Calculated properties

r2SCAN+rVV10 run on K2LiGaBi2 (Ibam, #72) finished: average electron effective mass = 0.77 m_e